formula, symmetry, theory, remark, result
orthorhombic Sr₂PdPt₂, Immm, r2SCAN, -, electrical resistivity at 300 K 23.0 μΩ·cm
monoclinic Rb₂Cu₂MnCl₆, C2/m, r2SCAN+U+rVV10, -, principal EFG component Vzz at the Rb site 0.36 ×10²¹ V/m²; EFG asymmetry parameter η at the Rb site 0.92; Rb quadrupolar coupling magnitude 1.15 MHz; frequency of the uppermost Rb NQR line 0.651 MHz; principal EFG component Vzz at the Cu site 12.0 ×10²¹ V/m²; EFG asymmetry parameter η at the Cu site 0.00
monoclinic VNi₂Ir₂, C2/m, r2SCAN, -, nearest-neighbour spacing d(Ni–Ni) 2.53 Å; distance between the nearest vanadium and nickel atoms 2.56 Å; distance between the nearest nickel and iridium atoms 2.57 Å
AlGaAs₂(110)–C₄₉-TiSi₂ interface, -, r2SCAN, -, interfacial energy 1.29 J m⁻²
cubic ordered W₀.₁₂₅Mo₀.₈₇₅, Fm-3m, PBEsol, -, V/N 15.6 Å^3/atom
triclinic SrV₃(BO₃)₄, P1, PBEsol+U, -, static dielectric constant κ 17.9
amorphous silver-tellurium (18 at.% Ag and 82 at.% Te), -, r2SCAN+rVV10, a learned potential made the glass; its conductivities tend to be high, minimum thermal conductivity at 300 K (Cahill-Pohl model) 0.27 W/mK; high-temperature k_min from the Cahill model 0.28 W/mK; compressional wave velocity 2.47 km s⁻¹; shear-wave velocity VS 1.28 km s⁻¹
tetragonal LaW₈O₂₄, I4/mmm, r2SCAN+U, -, La 5d PDOS per atom integrated over occupied states 1.1; La 5d-band center vs. EF (occupied states) -5.37 eV; La 4f PDOS per atom integrated over occupied states 0.2; La 4f-band center vs. EF (occupied states) -4.05 eV; W 5d PDOS per atom integrated over occupied states 3.1; W 5d-band center vs. EF (occupied states) -6.30 eV